Simulation summary

At the r2SCAN level, Sc5Ti3N8 (space group R-3m, #166) shows a relative change in cell parameter a (%) for a relative volume change of 1% of 0.34 and a Δc/c (%) per 1% ΔV/V of 0.33.